| formula | space group | functional | result |
|---|---|---|---|
| RuNbN2 | Pmm2 | PET-OMAD-S (machine-learned potential) | conventional cell volume 42.97 Å³; number of formula units Z 1 |
| Nb4Co3IrPb4 | P-43m | DFT-HSE06 | unit cell volume (Z = 1) 222.3 Å³ |
| PtIrGeSi | Pmn2_1 | DFT-PBEsol | conventional cell volume (Z = 2) 120.7 Å³ |
| Na3Mn2AuO6 | C2/m | r2SCAN+U+rVV10 | cell volume V (Z = 2) 277.2 Å³ |
| CdClF | P4/nmm | DFT-HSE06 | unit cell volume (6 atoms) 110.9 Å³; volume per atom 18.48 Å³ |
| A15 V3Pt | - | BLYP | cell volume (Z = 2) 116.0 Å³ |
| HgZn2Be2S5 | C2 | r2SCAN+rVV10 | conventional cell volume 362.2 Å³; number of formula units Z 2 |
| Al5InGa6O18 | P1 | DFT-r2SCAN | unit cell volume (30 atoms) 397.4 Å³; volume per atom 13.25 Å³ |
| VMoSSe3 | P3m1 | rev-vdW-DF2 | unit cell volume 117.4 Å³; number of atoms in the cell 6 |
| TiIn | P4/mmm | DFT-PBEsol | unit cell volume 36.83 Å³; number of atoms in the cell 2 |
| Cu3Ag | Cmmm | r2SCAN+SOC | volume of the unit cell 104.0 Å³; number of formula units Z 2 |
| zircon-type scandium phosphate | I4_1/amd | DFT-PBE | cell volume V 259.3 Å³; number of formula units Z 4 |
| CrMnRh6 | P4/mmm | PET-OMat-S (machine-learned potential) | unit-cell volume (8 atoms) 109.2 Å³ |
| Y2SbO2 | P-3m1 | r2SCAN+rVV10 | cell volume V 94.20 Å³; number of atoms in the cell 5 |
| AgCuSn | I4mm | DFT-PBE | volume of the unit cell 110.0 Å³; number of formula units Z 2; volume per atom 18.33 Å³ |
| NbCoSi | Imma | DFT-PBEsol | unit cell volume (Z = 4) 151.9 Å³ |
| TiRhCoGe | R3m | DFT-PBEsol | unit cell volume (hexagonal axes, 12 atoms) 157.3 Å³; volume per atom 13.11 Å³ |
| As2OS2 | Cmc2_1 | HSE06+D3(BJ) | unit-cell volume 380.6 Å³; number of atoms in the cell 20; volume per atom 19.03 Å³ |
| VCo2B4 | Immm | DFT-r2SCAN | conventional cell volume (14 atoms) 107.4 Å³ |
| Ti3InN | Pm-3m | DFT-PBEsol | unit cell volume 71.51 Å³; number of formula units Z 1; volume per atom 14.30 Å³ |
| RbYCdN2 | Pm | PET-MAD-S 1.6 (machine-learned potential) | cell volume (10 atoms) 246.2 Å³ |
| In2Al3BN6 | P3m1 | MACE-MPA-0 (machine-learned potential) | unit cell volume 138.6 Å³; number of formula units Z 1 |
| LuAcS3 | Pnma | DFT-r2SCAN | unit cell volume (Z = 4) 479.8 Å³ |
| C16H12 | P2_1/c | r2SCAN+rVV10 | conventional cell volume (Z = 2) 521.9 Å³ |
| Nb11Ru | Immm | DFT-r2SCAN | cell volume V (24 atoms) 420.2 Å³; volume per atom 17.51 Å³ |
| FeNiSn | P6_3/mmc | DFT-r2SCAN | cell volume V 85.98 Å³; number of atoms in the cell 6 |
| LaNbO4 (lanthanum niobate) | P-4m2 | SevenNet-0 (machine-learned potential) | unit cell volume 75.50 Å³; number of atoms in the cell 6 |
| Sr3Cu2FeO9 | P-3m1 | DFT-r2SCAN | volume of the unit cell 168.9 Å³; number of atoms in the cell 15 |
| Y3Mg3Ir2Au | P-62m | DFT-r2SCAN | volume of the unit cell 189.6 Å³; number of formula units Z 1 |
| TaW3 | Immm | PET-OMAD-S (machine-learned potential) | cell volume V 129.0 Å³; number of formula units Z 2; volume per atom 16.12 Å³ |
| ordered CdSnAs0.5P1.5 | Fmm2 | MS-PBEl | volume of the conventional unit cell (32 atoms) 851.0 Å³ |
| MgIn2Se2Te2 | C2 | PBE0-1/3 | volume of the unit cell 452.3 Å³; number of formula units Z 2 |